First-principles data

BaCF in C2/m, monoclinic / r2SCAN meta-GGA / square root of the per-axis mean-square displacement (MSD) of Ba at 0 K: 0.039 Å / square root of the per-axis mean-square displacement (MSD) of C at 0 K: 0.078 Å / square root of the per-axis mean-square displacement (MSD) of F at 0 K: 0.070 Å
CrLaGe3 in P63/mmc, hexagonal / r2SCAN meta-GGA / square root of the per-axis mean-square displacement (MSD) of La at 0 K: 0.036 Å / square root of the per-axis mean-square displacement (MSD) of Cr at 0 K: 0.044 Å / square root of the per-axis mean-square displacement (MSD) of Ge at 0 K: 0.041 Å
Cu8BaP4 in I4/m, tetragonal / r2SCAN meta-GGA / square root of the per-axis mean-square displacement (MSD) of Ba at 0 K: 0.042 Å / square root of the per-axis mean-square displacement (MSD) of Cu at 0 K: 0.049 Å / square root of the per-axis mean-square displacement (MSD) of P at 0 K: 0.049 Å
InGaAs2 in I-42d / r2SCAN+rVV10 / square root of the per-axis mean-square displacement (MSD) of In at 0 K: 0.041 Å / square root of the per-axis mean-square displacement (MSD) of Ga at 0 K: 0.044 Å / square root of the per-axis mean-square displacement (MSD) of As at 0 K: 0.041 Å
ZrCa2Si4O12 in P21/m, monoclinic / r2SCAN meta-GGA / square root of the per-axis mean-square displacement (MSD) of Ca at 0 K: 0.051 Å / square root of the per-axis mean-square displacement (MSD) of Zr at 0 K: 0.034 Å / square root of the per-axis mean-square displacement (MSD) of Si at 0 K: 0.041 Å / square root of the per-axis mean-square displacement (MSD) of O at 0 K: 0.061 Å
Cs2CoCl4 in Pnma / r2SCAN+U+rVV10 / square root of the per-axis mean-square displacement (MSD) of Cs at 0 K: 0.053 Å / square root of the per-axis mean-square displacement (MSD) of Co at 0 K: 0.052 Å / square root of the per-axis mean-square displacement (MSD) of Cl at 0 K: 0.072 Å
VHfGe in I4/mmm, tetragonal / r2SCAN meta-GGA / square root of the per-axis mean-square displacement (MSD) of Hf at 0 K: 0.029 Å / square root of the per-axis mean-square displacement (MSD) of V at 0 K: 0.041 Å / square root of the per-axis mean-square displacement (MSD) of Ge at 0 K: 0.035 Å
ScWO4 in Cmmm / r2SCAN+U / square root of the per-axis mean-square displacement (MSD) of Sc at 0 K: 0.041 Å / square root of the per-axis mean-square displacement (MSD) of W at 0 K: 0.027 Å / square root of the per-axis mean-square displacement (MSD) of O at 0 K: 0.054 Å